DFT results

| crystal | symmetry | system | theory | remark | surface energy γ relative to the bulk crystal and gas-phase H$_2$ [J/m²] |
|---|---|---|---|---|---|
| (0001)-oriented GeSi$_5$ surface | #155 | 12.7 Å layer with hydrogen surface passivation | SCAN | doubtful: it includes the strain energy of another functional's geometry | 0.159 |